Simulation summary

r²SCAN predicts that CuPZr2 (Amm2, #38) has an absorption of a small sphere in water (400 to 700 nm) of 13 μm²/μm³ and an absorption of a small sphere in water (700 to 1350 nm) of 6.4 μm²/μm³.